First-principles data

Hf6Al2CN (space group C2/m); DFT (PBEsol); unit cell volume 333.1 Å³; number of atoms in the cell 20
LuPd2Sn (space group Fm-3m); HSE06 hybrid DFT; cell volume V 298.8 Å³; number of formula units Z 4
Cs4BaI6 (space group #167); r2SCAN meta-GGA; unit cell volume (hexagonal axes) 3645 Å³; number of formula units Z 6
2H-SnS2 (space group P-3m1); PBE+D3(BJ); volume of the unit cell (Z = 1) 67.64 Å³
VTaNbC3 (space group #107); MACE-MPA-0 (machine-learned potential); cell volume 128.4 Å³; number of formula units Z 2
La4AlPt3Ge4 (space group #5); PET-OMAD-S (machine-learned potential); cell volume 542.5 Å³; number of formula units Z 2; volume per atom 22.61 Å³
Fe2AlC (space group #194); r2SCAN meta-GGA; unit cell volume 84.08 Å³; number of atoms in the cell 8
Ta3CrC2 (space group P63/mmc); DFT (PBEsol); cell volume 149.6 Å³; number of atoms in the cell 12
HfFe2 (space group #227); PET-OMat-S (machine-learned potential); cell volume V 335.1 Å³; number of atoms in the cell 24
Cu2Sn (space group #164); HSE06 hybrid DFT; cell volume 96.55 Å³; number of atoms in the cell 6
Hf4ZrBN4 (space group #87); DFT (PBEsol); conventional cell volume 237.1 Å³; number of formula units Z 2; volume per atom 11.86 Å³
Tl2MnBr3Cl (space group Immm); r2SCAN+U+rVV10; cell volume 427.0 Å³; number of formula units Z 2
Cr2CoV6O18 (space group #2); PBE+U; volume of the unit cell 308.9 Å³; number of formula units Z 1
MgTiOs2 (space group #65); DFT (PBEsol); unit cell volume (Z = 2) 117.2 Å³
Na2BaSrBi2 (space group #115); HSE06 hybrid DFT; cell volume V 246.2 Å³; number of formula units Z 1
ordered Zn0.8Hg0.2Te (space group #160); DFT-LDA; conventional cell volume (hexagonal axes) 842.9 Å³; number of atoms in the cell 30